First-principles data

| crystal | symmetry | case | method | result |
|---|---|---|---|---|
| FeF2 | P42/mnm | temperature: 300, grain: 50 | Boltzmann equation in PET-OMat, on a structure that the potential relaxed and DFT didn't | mean lattice thermal conductivity at 300 K by the Boltzmann equation in a learned potential 9.13 W/(m K); lattice thermal conductivity in its best direction at 300 K by the Boltzmann equation in a learned potential 11.08 W/(m K); lattice thermal conductivity in its worst direction at 300 K by the Boltzmann equation in a learned potential 8.16 W/(m K); ratio of the best direction's lattice thermal conductivity to the worst's at 300 K by the Boltzmann equation in a learned potential 1.36; mean lattice thermal conductivity with one isotope of each element at 300 K by the Boltzmann equation in a learned potential 9.15 W/(m K); mean width of the phonons, as a share of their frequency, at 300 K by the Boltzmann equation in a learned potential 2.37 % |
| NdOI | P4/nmm | - | PBEsol+SOC | largest spin moment on one atom 2.837 μB; largest orbital moment on one atom, in size 2.322 μB |
| NbMoCo6 | P-6m2 | - | r²SCAN + spin-orbit coupling | spin magnetisation 0.37 T |
| PdPtCu3 | C2/m | - | r²SCAN | mean Bader basin volume (Pd) 15.2 Å³; mean Bader basin volume (Pt) 17.0 Å³; mean Bader basin volume (Cu) 11.0 Å³ |